First-principles data

At the DFT (r2SCAN) level, SrAgO2 (space group C2/m) (at 300 kelvin) shows a lattice thermal conductivity of 5.5 W/(m K), an isotopically pure lattice thermal conductivity of 5.6 W/(m K), a lattice thermal conductivity in 100 nm grains of 4.0 W/(m K), a lattice thermal diffusivity of 2.4 mm²/s, an isochoric heat capacity of 2.32 MJ/(m³ K) and a heat capacity weighted anharmonic linewidth percent of frequency of 1.9.